DFT results

We ran PBEsol+SOC on WNi4 in I4/mmm, tetragonal (remark: another spin order may be lower) and found that its net magnetic moment is 1.08 μB per formula unit. When Sr8LuMn15Sb16 in Cm is calculated with r²SCAN+rVV10 (remark: the magnetic order is undecided), the magnetic moment per formula unit is 4.66 μB. We ran r²SCANh on YCu3O3 in Im-3, cubic and found that its total magnetic moment is 0.00 μB per formula unit. When V3C2As in P63/mmc is calculated with r²SCAN, the net magnetic moment is 0.46 μB per formula unit. We ran optB86b-vdW on PbCl2-type ThS2 in Pnma, orthorhombic and found that its magnetic moment per formula unit is 0.00 μB. We ran r²SCAN on Zr2NbB6 in P6/mmm, hexagonal and found that its net magnetic moment is 0.00 μB/formula unit. We ran r²SCAN+rVV10 on NaCl-type ThSb and found that its net moment is 0.00 μB/formula unit. When Cr3Te in Fm-3m, cubic is calculated with WC (remark: doubtful), the magnetic moment per formula unit is 0.05 μB. When Na4Rh2As4H in P4/mnc, tetragonal is calculated with r²SCAN+rVV10, the magnetic moment per formula unit is 0.00 μB. When CaCrCoP2 in I-4m2, tetragonal is calculated with r²SCAN, the total spin moment is 0.00 μB/formula unit. When NaLiS in P4/nmm, tetragonal is calculated with HSE, the net moment is 0.00 μB/formula unit. When Mg3BeGa5 in P321 is calculated with r²SCAN, the total spin moment per formula unit is 0.00 μB.